Q: What does r2SCAN+rVV10 give for amorphous In14Ga8Te73Se5 (remark: a learned potential made the glass)?
A: The vibrational entropy at 300 K is 5.87 k_B per atom and the vibrational zero-point energy is 18.5 meV per atom.

Q: What does r2SCAN give for amorphous Co66Ta17Ga6B11 (remark: a learned potential made the glass)?
A: The vibrational entropy at 300 K is 3.51 k_B per atom and the vibrational zero-point energy is 40.6 meV per atom.

Q: What does r2SCAN+rVV10 give for amorphous Sb26Se52S22 (remark: a learned potential made the glass)?
A: The vibrational entropy at 300 K is 5.09 k_B per atom and the vibrational zero-point energy is 26.3 meV per atom.

Task: estimate the r2SCAN result for amorphous Ta79Cu15Ti6 (remark: a learned potential made the glass; some cells are partly ordered).
Answer: vibrational entropy at 300 K 4.74 k_B per atom and vibrational zero-point energy 24.7 meV per atom

Q: What does r2SCAN+rVV10 give for amorphous Ge22Si24Te6S48 (remark: a learned potential made the glass)?
A: The vibrational entropy at 300 K is 3.55 k_B per atom and the vibrational zero-point energy is 46.7 meV per atom.

Task: estimate the r2SCAN result for amorphous Ni55Si14N31 (remark: a learned potential made the glass).
Answer: vibrational entropy at 300 K 2.68 k_B per atom and vibrational zero-point energy 62.8 meV per atom

Task: estimate the r2SCAN+rVV10 result for amorphous Sb55Te35Se10 (remark: a learned potential made the glass).
Answer: vibrational entropy at 300 K 5.92 k_B per atom and vibrational zero-point energy 17.8 meV per atom

Task: estimate the r2SCAN+rVV10 result for amorphous Si56Al17Ge16Zr11 oxide (remark: a learned potential made the glass).
Answer: vibrational entropy at 300 K 1.86 k_B per atom and vibrational zero-point energy 94.1 meV per atom

Task: estimate the r2SCAN result for amorphous Al62.5Cu25Fe12.5 (at.%) (remark: a learned potential made the glass; some cells are partly ordered).
Answer: vibrational entropy at 300 K 3.34 k_B per atom and vibrational zero-point energy 41.3 meV per atom

Q: What does r2SCAN+rVV10 give for amorphous (SiO2)0.758(Al2O3)0.242 (remark: a learned potential made the glass)?
A: The vibrational entropy at 300 K is 1.70 k_B per atom and the vibrational zero-point energy is 99.6 meV per atom.

Q: What does r2SCAN give for amorphous Fe74B8P18 (remark: a learned potential made the glass)?
A: The vibrational entropy at 300 K is 3.19 k_B per atom and the vibrational zero-point energy is 44.4 meV per atom.

Q: What does r2SCAN+rVV10 give for amorphous (Al2O3)0.342(SiO2)0.389(CaO)0.268 (remark: a learned potential made the glass)?
A: The vibrational entropy at 300 K is 1.83 k_B per atom and the vibrational zero-point energy is 90.4 meV per atom.